DFT results

Ba3SrN4I2 (P1) by r²SCAN-L -> unit-cell volume 260.8 Å³, number of formula units Z 1
Nb2V4Zn3C3 (C2/c) by r2SCAN -> unit cell volume 589.4 Å³, number of atoms in the cell 48
NbSeTe (P63mc) by PBE+D3(BJ) -> unit cell volume 139.9 Å³, number of atoms in the cell 6, volume per atom 23.31 Å³
Heusler Co2FeGa by PBE -> cell volume 187.0 Å³, number of atoms in the cell 16
orthorhombic MgGeV2O8 (Amm2) by LDA -> cell volume 260.1 Å³, number of formula units Z 2
cubic NiHg4 (Im-3m) by r²SCAN+rVV10 -> conventional cell volume (Z = 2) 218.9 Å³
orthorhombic Si6SnC2Ge3 (Fmm2) by HSE06 -> volume of the unit cell 890.0 Å³, number of formula units Z 4, volume per atom 18.54 Å³
monoclinic GaAl3PSb3 (Cm) by LDA -> unit-cell volume 420.8 Å³, number of formula units Z 2
monoclinic CsRbH4P2O8 (Pm) by PBE -> unit cell volume 237.6 Å³, number of formula units Z 1, volume per atom 14.85 Å³
orthorhombic Zr3Rh2PdAlIn2 (Amm2) by r2SCAN -> volume of the unit cell 333.1 Å³, number of atoms in the cell 18
tetragonal Sr2HfS4 (I4/mmm) by PET-OMat-S (machine-learned potential) -> unit cell volume 364.8 Å³, number of atoms in the cell 14
Zr2V3Pt (P63/mmc) by r2SCAN -> unit-cell volume 199.1 Å³, number of formula units Z 2